Simulation summary

| Formula | Space group | System | Theory | Remark | Result |
|---|---|---|---|---|---|
| B2CP2Si | Cmc2_1 | H interstitial defect (H(i)) | r2SCAN, against HSE06's band edges | - | donor CTL below the CB minimum 0.65 eV; defect acceptor level above the valence band edge 1.31 eV; deepest defect energy level (above the VBM or below the CBM, whichever is closer) 0.65 eV; E_f(H_i⁺, E_F = E_VBM) 1.58 eV |
| Cu2GeTeS2 | Imm2 | Fe on Cu's site | r2SCAN, against HSE06's band edges | - | donor CTL below the CB minimum 0.53 eV; deepest defect energy level (above the VBM or below the CBM, whichever is closer) 0.48 eV; defect-related photoluminescence (PL) peak energy 0.40 eV; classical carrier capture barrier ΔE_b 0.33 eV |
| Mg4Se5Zn | R3m | Pb substitutional on Se (PbSe) | r2SCAN+rVV10, against HSE06's band edges | - | donor CTL below the CB minimum 1.30 eV; defect acceptor level above the valence band edge 2.34 eV; deepest defect energy level (above the VBM or below the CBM, whichever is closer) 1.30 eV |
| cubic perovskite BaO3Zr | - | Li interstitial defect (Li(i)) | a hydrogen-like model (on r2SCAN's band mass) | a hydrogen-like estimate | donor CTL below the CB minimum 0.00 eV; deepest defect energy level (above the VBM or below the CBM, whichever is closer) 0.00 eV |
| Zn2TiO4 | P4322 | interstitial O | r2SCAN, against HSE06's band edges | - | donor CTL below the CB minimum 3.18 eV; defect acceptor level above the valence band edge 2.57 eV; deepest defect energy level (above the VBM or below the CBM, whichever is closer) 1.59 eV |
| h-MgO | - | Cu interstitial defect (Cu(i)) | r2SCAN, against HSE06's band edges | - | donor CTL below the CB minimum 0.71 eV; deepest defect energy level (above the VBM or below the CBM, whichever is closer) 1.16 eV |
| AlGa3O6 | P-1 | P interstitial defect (P(i)) | r2SCAN, against HSE06's band edges | - | donor CTL below the CB minimum 1.22 eV; defect acceptor level above the valence band edge 3.41 eV; deepest defect energy level (above the VBM or below the CBM, whichever is closer) 1.87 eV |
| CuI4Lu | Pc | Te substitutional on I (TeI) | r2SCAN+rVV10, against HSE06's band edges | relaxed again to a b axis 10% shorter than its try's | donor CTL below the CB minimum 2.81 eV; defect acceptor level above the valence band edge 1.38 eV; deepest defect energy level (above the VBM or below the CBM, whichever is closer) 1.38 eV; acceptor-related emission peak energy 1.57 eV; classical carrier capture barrier ΔE_b 1.90 eV |
| scheelite-type O4ScV | - | Mg substitutional on Sc (Mg(Sc)) | r2SCAN, against HSE06's band edges | - | donor CTL below the CB minimum 3.06 eV; deepest defect energy level (above the VBM or below the CBM, whichever is closer) 0.92 eV; defect acceptor level above the valence band edge 0.92 eV |
| Cd4S3Se | Pmn2_1 | O interstitial defect (O(i)) | r2SCAN, against HSE06's band edges | - | donor CTL below the CB minimum 1.37 eV; deepest defect energy level (above the VBM or below the CBM, whichever is closer) 0.64 eV |
| LaO9V3 | P2_1/m | Ti substitutional on vanadium (Ti(V)) | r2SCAN, against HSE06's band edges | - | donor CTL below the CB minimum 2.90 eV; defect acceptor level above the valence band edge 1.47 eV; deepest defect energy level (above the VBM or below the CBM, whichever is closer) 1.47 eV; defect-related photoluminescence (PL) peak energy 1.86 eV; classical carrier capture barrier ΔE_b 0.99 eV |
| Al3N4Sc | Pmn2_1 | F substitutional on N (FN) | r2SCAN, against HSE06's band edges | - | donor CTL below the CB minimum 1.65 eV; defect acceptor level above the valence band edge 4.64 eV; energy depth of the deepest F-related level 1.76 eV |
| As2Mg | I4_122 | Zr substitutional on As (ZrAs) | r2SCAN, against HSE06's band edges | - | donor CTL below the CB minimum 0.73 eV; defect acceptor level above the valence band edge 0.76 eV; deepest defect energy level (above the VBM or below the CBM, whichever is closer) 0.73 eV; defect-related photoluminescence (PL) peak energy 0.59 eV; classical carrier capture barrier ΔE_b 0.47 eV |
| PtS | P4_2/m | Cu interstitial defect (Cu(i)) | a hydrogen-like model (on r2SCAN's band mass) | a hydrogen-like estimate | donor CTL below the CB minimum 0.04 eV; deepest defect energy level (above the VBM or below the CBM, whichever is closer) 0.04 eV |
| chalcopyrite As2CdGe | - | Cu interstitial defect (Cu(i)) | a hydrogen-like model (on r2SCAN's band mass) | a hydrogen-like estimate | donor CTL below the CB minimum 0.00 eV; deepest defect energy level (above the VBM or below the CBM, whichever is closer) 0.00 eV |
| wurtzite-derived N2TiZn | - | Bi substitutional on Ti (BiTi) | r2SCAN, against HSE06's band edges | - | donor CTL below the CB minimum 1.62 eV; defect acceptor level above the valence band edge 2.05 eV; deepest defect energy level (above the VBM or below the CBM, whichever is closer) 1.62 eV |